DFT results

Crystal, Symmetry, Functional, Remark, Result
MgCd3Te4, I-42m, r2SCAN meta-GGA, -, cell volume 557.9 Å³; number of formula units Z 2; volume per atom 34.87 Å³
NiSi2, Fm-3m, rSCAN, -, cell volume 156.6 Å³; number of formula units Z 4; volume per atom 13.05 Å³
intermetallic Zr2Co3Al, "R-3m, no. 166", r2SCAN meta-GGA, -, cell volume (hexagonal axes) 266.6 Å³; number of atoms in the cell 18
thallium strontium plutonium chloride TlSrPuCl6, "P-31c, no. 163", r²SCAN+U, -, cell volume 626.9 Å³; number of formula units Z 2
intermetallic Fe3Co4Ga, "P4/mmm, no. 123", DFT (PBEsol), -, cell volume (8 atoms) 88.94 Å³
MoAlO2, R-3m, DFT (PBEsol), -, cell volume (hexagonal axes) 130.6 Å³; number of formula units Z 3
Ba2F2Fe2OSe2, "I4/mmm, no. 139", DFT (PBEsol), -, cell volume 329.3 Å³; number of formula units Z 2; volume per atom 18.30 Å³
Se, "P3121, no. 152", PBE+D3(BJ), -, cell volume 72.59 Å³; number of atoms in the cell 3
ZnHgSnGeP4, I-4, HSE06 hybrid DFT, -, cell volume 360.8 Å³; number of atoms in the cell 16; volume per atom 22.55 Å³
Sr3PtIn3Sn2, P-62m, MACE-MPA-0 (machine-learned potential), -, cell volume (9 atoms) 256.3 Å³
2H-WSe2, P63/mmc, r²SCAN-L, -, cell volume (Z = 2) 131.5 Å³
zinc hafnium nitride ZnHfN2, "R-3m, no. 166", PET-OMat-S (machine-learned potential), -, cell volume (hexagonal axes) 167.8 Å³; number of formula units Z 3
intermetallic Al2PtPd, "P4/mmm, no. 123", SCAN, -, cell volume (4 atoms) 55.77 Å³
yttrium aluminum boride YAlB4, "Cmmm, no. 65", r2SCAN meta-GGA, -, cell volume 244.8 Å³; number of formula units Z 4
lanthanum cobalt antimonide La5Co2Sb, "I4/mcm, no. 140", r2SCAN meta-GGA, -, cell volume 914.6 Å³; number of formula units Z 4
YVO4, I41/amd, PET-OMAD-S (machine-learned potential), -, cell volume 315.2 Å³; number of formula units Z 4
PbHg4Se4Te, I-4m2, DFT-LDA, -, cell volume 618.9 Å³; number of formula units Z 2
AsPSc2, "I41/amd, no. 141", r2SCAN meta-GGA, -, cell volume 314.7 Å³; number of atoms in the cell 16
Cd5SSe3Te2Zn, "Pm, no. 6", DFT (PBEsol), -, cell volume (Z = 1) 342.1 Å³; volume per atom 28.51 Å³
strontium magnesium zinc oxide SrMg7Zn56O64, "Cm, no. 8", r2SCAN meta-GGA, -, cell volume (Z = 2) 3049 Å³; volume per atom 11.91 Å³
intermetallic AlSn, "P63/mmc, no. 194", DFT-LDA, -, cell volume (4 atoms) 91.86 Å³
Fe3Co3Cu4, P3m1, r2SCAN meta-GGA, -, cell volume 114.0 Å³; number of formula units Z 1
Lu2S2Te, Immm, r2SCAN meta-GGA, -, cell volume 281.7 Å³; number of formula units Z 2
intermetallic CaAg2Bi2, "P4/nmm, no. 129", r2SCAN meta-GGA, -, cell volume (10 atoms) 275.3 Å³
rubidium tin iodide Rb2SnI6, "P21/c, no. 14", DFT (PBEsol), -, cell volume (18 atoms) 742.0 Å³
CdBiO2F, P21/m, HSE06+D3, -, cell volume (10 atoms) 165.0 Å³
intermetallic MnNi5Al, "P4/mmm, no. 123", HSE12, not the ground state; doubtful: it relaxed to a cell whose proportions differ from the given one's by over 8%, cell volume 89.50 Å³; number of atoms in the cell 7; volume per atom 12.79 Å³
FIPt, "Pc, no. 7", r²SCAN+rVV10, -, cell volume (Z = 2) 125.4 Å³; volume per atom 20.90 Å³
Zn4NSbBr2, I-4m2, PET-OMAD-S (machine-learned potential), -, cell volume 304.4 Å³; number of atoms in the cell 16
FMnRaSb, "P4/nmm, no. 129", DFT (PBEsol), not the ground state, cell volume (8 atoms) 195.8 Å³; volume per atom 24.47 Å³
chromium iron silicide CrFeSi, "F-43m, no. 216", TM, -, cell volume 148.4 Å³; number of formula units Z 4
tin lead titanium oxide SnPbTi2O6, "P4mm, no. 99", MACE-MPA-0+D3(BJ) (machine-learned potential), -, cell volume (10 atoms) 138.1 Å³; volume per atom 13.81 Å³